First-principles data

NbTiSiGe [Pm] by DFT (PBE) => conventional cell volume (8 atoms) 127.6 Å³